DFT results

[PBEsol+DMFT at 600 K with a fixed double counting, paramagnetic] V5Ge (space group P42/mmc), double counting: fixed, bands: pbesol, kelvin: 600: paramagnet's gap by DMFT = 0.0 eV, mass enhancement by DMFT = 1.29, electronic heat capacity coefficient γ by DMFT, per formula unit = 23.5 mJ/(mol K²), lasting local moment by DMFT = 0.25 μB, instantaneous local moment by DMFT = 1.888 μB
[DFT (r2SCAN)] Ba3InB3O9 (space group R-3): bulk modulus = 87 GPa
[rVV10] MnSnSe4 (space group P2/m), sheet, 2 layers: cleavage energy = 0.42 J/m2
[DFT (r2SCAN)] ZnPt4Ca2Si3 (space group P-4m2): mean Bader basin volume (Ca) = 12.9 Å³, mean Bader basin volume (Pt) = 24.9 Å³, mean Bader basin volume (Zn) = 12.8 Å³, mean Bader basin volume (Si) = 12.7 Å³
[r²SCAN+rVV10] HgBiO2Cl (space group P2_1/m): energy above hull = 34 meV/atom, cohesive energy = 3.11 eV/atom, density = 8.25 g/cm³, formation energy with spin-orbit coupling = -0.960 eV/atom
[r²SCAN+U] MnNiMg14O16 (space group P4/mmm), temp. 600 K: lattice thermal conductivity (a) = 13 W/(m K), lattice thermal conductivity (b) = 13 W/(m K), lattice thermal conductivity (c) = 13 W/(m K)
[r²SCAN+U+rVV10] MnCsBr3 (space group P6_3/mmc): nearest neighbours (Mn–Br) = 2.69 Å, nearest neighbours (Cs–Br) = 3.78 Å
[r²SCAN+rVV10] C11H7N5 (space group Cc): energy above hull = 277 meV/atom, cohesive energy = 5.33 eV/atom, density = 1.51 g/cm³
[r²SCAN+rVV10] GaIn7As8 (space group F-43m): volume = 27.4 Å³/atom
[DFT (r2SCAN)] Cr0.75V2.25Ge (space group Pm-3n), random alloy: mixing energy = -24.0 meV/atom, interaction parameter = -0.170 eV per shared site, net spin moment = 0.00 μB/atom, density = 7.26 g/cm³, volume above Vegard's law = -1.7 %
[hybrid DFT (HSE06)] Y2CuZnP2O2 (space group P-4m2), on the lattice of Y2CuZnAs2O2: lowest optical phonon at the zone centre (negative if imaginary) = 31.74 cm⁻¹
[DFT (r2SCAN)] Y3Ca3Ge4 (space group Amm2): plasma frequency = 1.61 eV, rms Fermi velocity = 2.38 ×10⁵ m/s, resistivity times mean free path = 47.9 ×10⁻¹⁶ Ω m², lowest plasma frequency = 1.03 eV, highest plasma frequency = 1.98 eV, resistivity times mean free path along best axis = 32.0 ×10⁻¹⁶ Ω m²
[r²SCAN+U] CuTlO (space group I4/m): share of the heat-carrying phonons' scattering that is by four-phonon collisions at 300 K by the Boltzmann equation in r2SCAN+U = 28.0 %
[r²SCAN+rVV10] bilayer CrCuP2Se6 (remark: this method failed a lab check: work of separation): work of separation = 0.270 J/m²
[DFT (PBEsol)] SnGeSi (space group C2/m): lowest optical phonon at the zone centre (negative if imaginary) = 52.53 cm⁻¹, mean lattice thermal conductivity at 300 K = 22.48 W/(m K), mean lattice thermal conductivity at 300 K with a single isotope of each element = 24.15 W/(m K)
[hybrid DFT (HSE06)] GaAl3BAs5 (space group R3m), +1.5% biaxial strain in the (0001) plane: theoretical band gap = 0.85 eV
[DFT-LDA] Ir3Co (space group I4/mmm) (remark: doubtful): volume = 12.9 Å³/atom
[r²SCAN+rVV10] P4O7S (space group P-1): mean Bader basin volume (P) = 8.8 Å³, mean Bader basin volume (O) = 15.8 Å³, mean Bader basin volume (S) = 34.5 Å³
[DFT (r2SCAN)] CePH (space group P6_3/mmc): mean Bader basin volume (Ce) = 18.1 Å³, mean Bader basin volume (P) = 23.9 Å³, mean Bader basin volume (H) = 6.6 Å³
[MACE-MPA-0 (machine-learned potential)] Fe5Al4Ge (space group P4/mmm): shear modulus (Hill average) = 94.26 GPa, Young's modulus (Hill average) = 233.6 GPa, elastic constant C11 = 222.0 GPa, elastic constant C12 = 112.3 GPa, elastic constant C13 = 111.1 GPa, elastic constant C33 = 228.6 GPa
[DFT (r2SCAN)] Sr3Al4 (space group Immm): formation energy = -0.24 eV/atom
[DFT (r2SCAN)] Ga4HgP4Se (space group R3m): density = 5.22 g/cm³, energy above competing phases = 29 meV/atom, cohesive energy = 3.23 eV/atom
[DFT (r2SCAN)] In3Pt2Y (space group P6/mmm): interband ε2 (3 eV) = 13, interband ε2 (5 eV) = 6.3
[r²SCAN+U] Co3Li5O8 (space group P1): volume = 7.9 Å³/atom